Simulation summary

Formula & Space group & Theory & Remark & Result \\
\hline
W₃Co₃Pt₂ & Pmm2, no. 25 & DFT-HSE06 & another spin order may be lower & magnetic moment per formula unit 6.31 μB \\
C₁₄H₃₈N₄NiO₁₀ & P-1, no. 2 & r2SCAN+rVV10 & - & magnetic moment per formula unit 2.00 μB \\
K₂PtBi & Cmcm, no. 63 & DFT-r2SCAN & - & total magnetic moment 0.4 μB per formula unit \\
Bi₃CuW₃TeO₁₆ & P1, no. 1 & DFT-r2SCAN & - & total spin moment per formula unit 0.00 μB \\
orthorhombic BaGe₂ & - & DFT-r2SCAN & - & magnetic moment per formula unit 0.00 μB \\
SrRuO₃ & C222₁, no. 20 & DFT-r2SCAN & - & magnetic moment 0.00 μB/formula unit \\
La2Ni3RhSi4 & P-4m2 & DFT-r2SCAN & - & magnetic moment per formula unit 0.00 μB \\
ScAuSi & F-43m & DFT-r2SCAN & - & magnetic moment 0.00 μB/formula unit \\
Bi₂CuO₆ & P2₁/c, no. 14 & DFT-r2SCAN & - & net moment 1.2 μB/formula unit \\
ScPdAs & P6₃mc, no. 186 & r2SCAN+rVV10 & - & total spin moment 0.00 μB/formula unit \\
SmMoO₃ & Cmcm, no. 63 & r2SCAN+U & 4f moments left out & total spin moment per formula unit 0.00 μB \\
LaC6 & P6/mmm & DFT-r2SCAN & - & total magnetic moment 0.00 μB/formula unit \\